DFT results

GGA-PBEsol predicts that ReTeS (space group F-43m) (temperature: 300) has a largest eigenvalue of the κl tensor at 300 K (Peierls–Boltzmann equation, DFT-PBEsol) of 11.36 W/m·K, an average lattice thermal conductivity of the isotopically pure crystal at 300 K (BTE, PBEsol) of 11.60 W/m·K, a proportion of heat-carrying phonon scattering caused by 4-phonon interactions at 300 K (Peierls-Boltzmann equation, DFT-PBEsol) of 2.0 %, a thermal-conductivity-weighted median phonon mean free path Λ50 at 300 K (Boltzmann transport, PBEsol) of 104.5 nm, a κL along a at 300 K (PBEsol, phonon BTE) of 11.36 W/m·K and a PBEsol phonon thermal conductivity in the b direction at 300 K from Boltzmann transport theory of 11.36 W/m·K.
GGA-PBEsol predicts that Rb2InAlS4 (space group P2/m) has an electron band mass of 0.34 m0.
r²SCAN predicts that BaNi2P2 (space group I4/mmm) has a DOS(EF) of 0.66 per eV per atom.
r2SCAN+rVV10 with HSE06 band edges gives a Co(Ca) center in olivine-type Ca2SiSe4 (Wyck. 4a, frac. coords. 0 0 0) a ZPL for capture of a valence-band hole (initial charge state -1) of 2.38 eV, a lattice reorganization energy λ (h⁺ capture, initial q = -1) of 0.23 eV, a mean phonon energy of the q → q + 1 hole-capture transition with q = -1 of 35 meV, a S (Huang–Rhys, lower bound) for h⁺ capture at q = -1 of 6.6, a crossing-point barrier for nonradiative multiphonon hole capture by the center in charge state -1 of 5.10 eV and an emission peak energy for radiative hole capture in charge state -1 of 2.16 eV.
r²SCAN gives SrPd2Pt3 (space group P6/mmm) an elastic shear modulus of 70.5 GPa, a modulus of elasticity in tension of 184 GPa, a Poisson's coefficient ν of 0.31, a calculated density of 13.2 g/cc, an inverse volume compressibility of 157 GPa and a universal elastic anisotropy (AU) of 0.07.
GGA-PBEsol predicts that MnIr3Al2 (space group P-3m1) has a net spin moment of 0.67 μ_B/atom.
r2SCAN+rVV10 gives Ag3IrBr8 (space group R-3m) an electric field gradient Vzz at Ag of -2.20 ×10²¹ V/m² and an EFG asymmetry (Ag) of 0.83.
r2SCAN+rVV10 gives Sr3Ga2Sb4 (space group C2/c) (600 K) an intragrain lattice thermal conductivity along a for a grain size of 100 nm of 0.62 W/m·K, a b-axis κph within one 100 nm crystallite of 0.73 W/m·K and a phonon thermal conductivity in the c direction inside one 100 nm grain of 0.52 W/m·K.
r²SCAN predicts that VMnCo4Ga2 (space group R-3m) has an elastic modulus c11 of 346 GPa, an elastic modulus c12 of 125 GPa, an elastic modulus c13 of 91.2 GPa, an elastic modulus c33 of 395 GPa, an elastic modulus c44 of 91.5 GPa and an elastic modulus c14 of -38.1 GPa.
r2SCAN+rVV10 with HSE06 band edges predicts that ruthenium diboride (001) on top of lithium niobate (11-20) (remark: this method failed a lab check: a barrier's change between two metals on one substrate) has a Schottky barrier to the conduction band of 1.11 eV and a Schottky barrier to the valence band of 3.92 eV.
r²SCAN gives CaRh4Sn6 (space group I-42m) a density of states at the Fermi level with spin-orbit coupling of 0.26 per eV per atom.
r²SCAN predicts that FrKAlAgCl6 (space group F-43m) has a formation energy per atom of -1.75 eV per atom.